Within r2SCAN+rVV10, MoCu2Se4 (I-42m, No. 121) (at 300 K) is found to have a frequency at 50% cumulative lattice thermal conductivity for 100 nm grains of 50 1/cm and a frequency at 90% cumulative lattice thermal conductivity for 100 nm grains of 107 1/cm.

TaBa3As3O (Pnma, No. 62) (at 300 K) was studied in r2SCAN+rVV10, where its frequency at 50% cumulative lattice thermal conductivity for 100 nm grains equals 41 1/cm and its frequency at 90% cumulative lattice thermal conductivity for 100 nm grains equals 85 1/cm.

Within r²SCAN, 6H-perovskite Ir2ZrBa3O9 (at 600 K) is found to have a frequency at 50% cumulative lattice thermal conductivity for 100 nm grains of 64 1/cm and a frequency at 90% cumulative lattice thermal conductivity for 100 nm grains of 274 1/cm.

Cr2CoSe4 (C2/m, No. 12) (at 600 K) was studied in r²SCAN, where its frequency at 50% cumulative lattice thermal conductivity for 100 nm grains equals 65 1/cm and its frequency at 90% cumulative lattice thermal conductivity for 100 nm grains equals 145 1/cm.

Within r²SCAN, HfRu2Si (Fm-3m, No. 225) (at 300 K) is found to have a frequency at 50% cumulative lattice thermal conductivity for 100 nm grains of 125 1/cm and a frequency at 90% cumulative lattice thermal conductivity for 100 nm grains of 222 1/cm.

Within r²SCAN, AlMg30CuO32 (P4/mmm, No. 123) (at 300 K) is found to have a frequency at 50% cumulative lattice thermal conductivity for 100 nm grains of 187 1/cm and a frequency at 90% cumulative lattice thermal conductivity for 100 nm grains of 392 1/cm.

Within r2SCAN+rVV10, SrYScTe4 (P2/m) (at 300 K) is found to have a frequency at 50% cumulative lattice thermal conductivity for 100 nm grains of 54 1/cm and a frequency at 90% cumulative lattice thermal conductivity for 100 nm grains of 115 1/cm.

GaFeCa2O5 (Pnma, No. 62) (at 300 K) was studied in r2SCAN+U, where its frequency at 50% cumulative lattice thermal conductivity for 100 nm grains equals 79 1/cm and its frequency at 90% cumulative lattice thermal conductivity for 100 nm grains equals 319 1/cm.

Al2Cs2Sb2O7 (P-3m1, No. 164) (at 600 K) was studied in r²SCAN, where its frequency at 50% cumulative lattice thermal conductivity for 100 nm grains equals 55 1/cm and its frequency at 90% cumulative lattice thermal conductivity for 100 nm grains equals 324 1/cm.

sulvanite copper niobium sulfide (at 300 K) was studied in r²SCAN, where its frequency at 50% cumulative lattice thermal conductivity for 100 nm grains equals 53 1/cm and its frequency at 90% cumulative lattice thermal conductivity for 100 nm grains equals 130 1/cm.

CaBaGe (P4/nmm, No. 129) (at 600 K) was studied in r²SCAN, where its frequency at 50% cumulative lattice thermal conductivity for 100 nm grains equals 67 1/cm and its frequency at 90% cumulative lattice thermal conductivity for 100 nm grains equals 184 1/cm.

Within r2SCAN+rVV10, GeSiSe3 (C2/m, No. 12) (at 600 K) is found to have a frequency at 50% cumulative lattice thermal conductivity for 100 nm grains of 66 1/cm and a frequency at 90% cumulative lattice thermal conductivity for 100 nm grains of 139 1/cm.

Within r²SCAN, YKO2 (R-3m, No. 166) (at 300 K) is found to have a frequency at 50% cumulative lattice thermal conductivity for 100 nm grains of 118 1/cm and a frequency at 90% cumulative lattice thermal conductivity for 100 nm grains of 249 1/cm.

Ag3CuF8 (R-3m) (at 300 K) was studied in r²SCAN, where its frequency at 50% cumulative lattice thermal conductivity for 100 nm grains equals 62 1/cm and its frequency at 90% cumulative lattice thermal conductivity for 100 nm grains equals 240 1/cm.

Ba2CaP2 (P21/c) (at 600 K) was studied in r2SCAN+rVV10, where its frequency at 50% cumulative lattice thermal conductivity for 100 nm grains equals 33 1/cm and its frequency at 90% cumulative lattice thermal conductivity for 100 nm grains equals 190 1/cm.

Within r²SCAN, Y3Sb5O12 (I-43m, No. 217) (at 300 K) is found to have a frequency at 50% cumulative lattice thermal conductivity for 100 nm grains of 41 1/cm and a frequency at 90% cumulative lattice thermal conductivity for 100 nm grains of 232 1/cm.

Within r2SCAN+rVV10, Ga2SiTe (I-42d, No. 122) (at 300 K) is found to have a frequency at 50% cumulative lattice thermal conductivity for 100 nm grains of 62 1/cm and a frequency at 90% cumulative lattice thermal conductivity for 100 nm grains of 127 1/cm.

Zn2Al2S5 (P21) (at 600 K) was studied in r²SCAN, where its frequency at 50% cumulative lattice thermal conductivity for 100 nm grains equals 50 1/cm and its frequency at 90% cumulative lattice thermal conductivity for 100 nm grains equals 98 1/cm.

Within r2SCAN+U, NiCaP2O7 (P-1, No. 2) (at 600 K) is found to have a frequency at 50% cumulative lattice thermal conductivity for 100 nm grains of 104 1/cm and a frequency at 90% cumulative lattice thermal conductivity for 100 nm grains of 590 1/cm.

Within r2SCAN+rVV10, ordered ZnTe0.8Se0.2 (P3m1, No. 156) (at 300 K) is found to have a frequency at 50% cumulative lattice thermal conductivity for 100 nm grains of 51 1/cm and a frequency at 90% cumulative lattice thermal conductivity for 100 nm grains of 95 1/cm.

indium monotelluride (R-3m, No. 166) (at 600 K) was studied in r2SCAN+rVV10, where its frequency at 50% cumulative lattice thermal conductivity for 100 nm grains equals 35 1/cm and its frequency at 90% cumulative lattice thermal conductivity for 100 nm grains equals 63 1/cm.

VO (Pmmn) (at 600 K) was studied in r2SCAN+U, where its frequency at 50% cumulative lattice thermal conductivity for 100 nm grains equals 164 1/cm and its frequency at 90% cumulative lattice thermal conductivity for 100 nm grains equals 275 1/cm.

Within r2SCAN+rVV10, CdAlSbS (R3m) (at 600 K) is found to have a frequency at 50% cumulative lattice thermal conductivity for 100 nm grains of 51 1/cm and a frequency at 90% cumulative lattice thermal conductivity for 100 nm grains of 97 1/cm.

Within r2SCAN+U, RuFeBa2O6 (Fm-3m, No. 225) (at 600 K) is found to have a frequency at 50% cumulative lattice thermal conductivity for 100 nm grains of 95 1/cm and a frequency at 90% cumulative lattice thermal conductivity for 100 nm grains of 283 1/cm.